Calculated properties

formula; space group; functional; remark; result; experiment
ZrIrPtNi; Pmmm, orthorhombic; PBEsol+DMFT; -; electronic heat capacity coefficient γ 13.716 mJ/(mol K²); -
Hf4Ni3Cu; Pmm2, orthorhombic; r²SCAN; -; "energy above hull 19 meV/atom; cohesive energy 5.81 eV/atom; states at Fermi level 0.61 per eV per atom; unenhanced Sommerfeld coefficient 11.44 mJ/(mol K²); density 12.19 g/cm³; formation energy with spin-orbit coupling -0.409 eV/atom"; -
Nb2RuB2; P4/mbm, tetragonal; r²SCAN; -; "energy above hull 44 meV/atom; cohesive energy 6.99 eV/atom; states at Fermi level 0.48 per eV per atom; unenhanced Sommerfeld coefficient 5.60 mJ/(mol K²); density 8.64 g/cm³"; -
CuC2NH2Br; P-1; r²SCAN+rVV10; -; "isochoric heat capacity (50 K) 34.3 J/(mol K); isochoric heat capacity (100 K) 57.4 J/(mol K); isochoric heat capacity (200 K) 77.0 J/(mol K); isochoric heat capacity (298 K) 91.0 J/(mol K); isochoric heat capacity (600 K) 125.3 J/(mol K); isochoric heat capacity (1000 K) 146.3 J/(mol K)"; -
Pd2Ni3In3; P-62m, hexagonal; PBEsol+DMFT; -; electronic heat capacity coefficient γ 10.120 mJ/(mol K²); -
Rh3Pd2PtO6; C2/m; PBEsol+DMFT; -; electronic heat capacity coefficient γ 5.17 mJ/(mol K²); -
K4CaCe3S8; R-3m; r²SCAN+rVV10; -; "energy above hull 0.0 meV/atom; cohesive energy 4.81 eV/atom; states at Fermi level 0.88 per eV per atom; unenhanced Sommerfeld coefficient 33.1 mJ/(mol K²); density 3.34 g/cm³"; -
a-Si0.57Ba0.25Al0.12B0.06OxNy (N/(N+O) = 0.57); -; r²SCAN+rVV10; a learned potential made the glass; "vibrational entropy at 300 K 1.95 k_B per atom; zero-point energy 94.2 meV/atom"; -
Fe3Si; P4/mmm, tetragonal; r²SCAN; -; "energy above hull 78 meV/atom; cohesive energy 4.81 eV/atom; states at Fermi level 0.49 per eV per atom; unenhanced Sommerfeld coefficient 4.68 mJ/(mol K²); density 7.07 g/cm³"; Fe3Si (Fm-3m): density 7.191 g/cm³ (single crystal, 293 K)
CaCu4Al8; I4/mmm, tetragonal; r²SCAN; -; "isochoric heat capacity (50 K) 49 J/(mol K); isochoric heat capacity (100 K) 157 J/(mol K); isochoric heat capacity (200 K) 260 J/(mol K); isochoric heat capacity (298 K) 292 J/(mol K); isochoric heat capacity (600 K) 316 J/(mol K); isochoric heat capacity (1000 K) 321 J/(mol K)"; -
KPd2O3; R-3m, rhombohedral; r²SCAN; -; "isochoric heat capacity (50 K) 23.4 J/(mol K); isochoric heat capacity (100 K) 53.4 J/(mol K); isochoric heat capacity (200 K) 96.0 J/(mol K); isochoric heat capacity (298 K) 118.8 J/(mol K); isochoric heat capacity (600 K) 140.4 J/(mol K); isochoric heat capacity (1000 K) 146.4 J/(mol K)"; -
GaAl2P3; Imm2, orthorhombic; GGA-PBEsol; -; "lowest optical phonon at the zone centre (negative if imaginary) 111.7 cm⁻¹; mean electronic relative permittivity 9.036; mean linear thermal expansion coefficient at 300 K 3.475 10⁻⁶/K; mean Grüneisen parameter at 300 K 0.524; heat capacity at constant pressure at 300 K 126.36 J/(mol K); entropy at 298.15 K 138.00 J/(mol K)"; -
RhBi2; Pnnm, orthorhombic; r²SCAN+rVV10; -; "energy above hull 12 meV/atom; cohesive energy 3.86 eV/atom; states at Fermi level 0.30 per eV per atom; unenhanced Sommerfeld coefficient 2.13 mJ/(mol K²); density 11.78 g/cm³; formation energy with spin-orbit coupling -0.168 eV/atom"; RhBi2 (arsenopyrite, P21/c): density 11.86 g/cm³ (298 K)
chalcopyrite CuAlTe2; -; r²SCAN, quasi-harmonic to first order, at constant pressure, with the electrons' part, if any; -; heat capacity at constant pressure at 300 K by r2SCAN 94.8 J/(mol K); -
Ti3AuO; Pm-3m, cubic; r²SCAN; -; "energy above hull 0.0 meV/atom; cohesive energy 5.48 eV/atom; states at Fermi level 0.65 per eV per atom; unenhanced Sommerfeld coefficient 7.65 mJ/(mol K²); density 8.50 g/cm³; formation energy with spin-orbit coupling -1.441 eV/atom"; -
In3TiCu2O6; C2/m; PBEsol+DMFT; -; electronic heat capacity coefficient γ 33.25 mJ/(mol K²); -
Au10Zn6Ga; P-31m, trigonal; r²SCAN; -; "energy above hull 44 meV/atom; cohesive energy 2.86 eV/atom; states at Fermi level 0.27 per eV per atom; unenhanced Sommerfeld coefficient 10.7 mJ/(mol K²); density 14.43 g/cm³; formation energy with spin-orbit coupling -0.161 eV/atom"; -
Ag7Zn2InSb2; Cmmm, orthorhombic; r²SCAN; -; "energy above hull 119 meV/atom; cohesive energy 2.49 eV/atom; states at Fermi level 0.26 per eV per atom; unenhanced Sommerfeld coefficient 7.4 mJ/(mol K²); density 8.97 g/cm³; formation energy with spin-orbit coupling 0.052 eV/atom"; -
Cs2HgPdCl6; I4/mmm; r²SCAN+rVV10; -; "isochoric heat capacity (50 K) 131 J/(mol K); isochoric heat capacity (100 K) 188 J/(mol K); isochoric heat capacity (200 K) 227 J/(mol K); isochoric heat capacity (298 K) 238 J/(mol K); isochoric heat capacity (600 K) 247 J/(mol K); isochoric heat capacity (1000 K) 248 J/(mol K)"; -
Ni13Ir3; Amm2; r²SCAN; -; "energy above hull 27 meV/atom; cohesive energy 5.10 eV/atom; states at Fermi level 1.18 per eV per atom; unenhanced Sommerfeld coefficient 44.5 mJ/(mol K²); density 12.21 g/cm³; formation energy with spin-orbit coupling 0.012 eV/atom"; -
Zn3Ru; P6_3/mmc, hexagonal; PBEsol+DMFT; -; electronic heat capacity coefficient γ 4.112 mJ/(mol K²); -
Co28Fe30Ni30Zr12 metallic glass; -; r²SCAN; a learned potential made the glass; "vibrational entropy at 300 K 3.76 k_B per atom; zero-point energy 34.1 meV/atom"; -
HfTi4Rh; C2/m, monoclinic; r²SCAN; -; "energy above hull 35 meV/atom; cohesive energy 5.40 eV/atom; states at Fermi level 0.80 per eV per atom; unenhanced Sommerfeld coefficient 11.28 mJ/(mol K²); density 7.64 g/cm³; formation energy with spin-orbit coupling -0.310 eV/atom"; -
Ti5VGa3; P6_3/mcm, hexagonal; r²SCAN; -; "energy above hull 20 meV/atom; cohesive energy 4.50 eV/atom; states at Fermi level 0.66 per eV per atom; unenhanced Sommerfeld coefficient 13.95 mJ/(mol K²); density 5.83 g/cm³"; -
LaNi2As2; I4/mmm, tetragonal; r²SCAN; -; "energy above hull 41 meV/atom; cohesive energy 4.69 eV/atom; states at Fermi level 0.48 per eV per atom; unenhanced Sommerfeld coefficient 5.70 mJ/(mol K²); density 7.80 g/cm³"; -
Ag2In2TeSe3; C2, monoclinic; r²SCAN+rVV10; -; "vibrational entropy (50 K) 80.8 J/(mol K); vibrational entropy (100 K) 168.0 J/(mol K); vibrational entropy (200 K) 286.4 J/(mol K); vibrational entropy (298 K) 362.4 J/(mol K); vibrational entropy (600 K) 499.2 J/(mol K); vibrational entropy (1000 K) 600.8 J/(mol K)"; -
Zr4RhN2; Cmcm, orthorhombic; r²SCAN; -; "energy above hull 15 meV/atom; cohesive energy 6.79 eV/atom; states at Fermi level 0.45 per eV per atom; unenhanced Sommerfeld coefficient 7.35 mJ/(mol K²); density 7.58 g/cm³"; -
Fe2Ni; C2/m, monoclinic; r²SCAN; -; "energy above hull 38 meV/atom; cohesive energy 4.70 eV/atom; states at Fermi level 0.59 per eV per atom; unenhanced Sommerfeld coefficient 4.17 mJ/(mol K²); density 8.21 g/cm³"; -
rock-salt LiBr; Fm-3m; GGA-PBEsol; -; "mean linear thermal expansion coefficient at 300 K 43.49 10⁻⁶/K; mean Grüneisen parameter at 300 K 1.918; heat capacity at constant pressure at 300 K 50.62 J/(mol K); entropy at 298.15 K 71.86 J/(mol K)"; linear thermal expansion coefficient 50 10⁻⁶/K (NaCl type), Grüneisen parameter 1.94 (NaCl structure, from thermal data), heat capacity 48.1 J/(mol K) (fcc, 298 K), standard entropy 74.27 J/(mol K) (298.15 K)
WRu2Ni; P4/mmm, tetragonal; PBEsol+DMFT; -; electronic heat capacity coefficient γ 6.556 mJ/(mol K²); -
IrInGe; Pnma; r²SCAN; -; "energy above hull 56 meV/atom; cohesive energy 4.71 eV/atom; states at Fermi level 0.42 per eV per atom; unenhanced Sommerfeld coefficient 2.97 mJ/(mol K²); density 12.06 g/cm³; formation energy with spin-orbit coupling -0.228 eV/atom"; -
RbFeCl3; C2/c, monoclinic; r²SCAN+U; -; "vibrational entropy (50 K) 38.5 J/(mol K); vibrational entropy (100 K) 89.0 J/(mol K); vibrational entropy (200 K) 161.0 J/(mol K); vibrational entropy (298 K) 207.5 J/(mol K); vibrational entropy (600 K) 293.0 J/(mol K); vibrational entropy (1000 K) 356.0 J/(mol K)"; -